r2SCAN, of the electrons alone predicts that Cs₃BiCl₆ (cesium hexachlorobismuthate(III)) (space group Fm3̄m) has a n_max − n_min of 0.000 and a refractive index of 1.633. In the lab, Cs3BiCl6 (C2/c) shows a refractive index of 1.754 (at 589 nm, greatest principal value).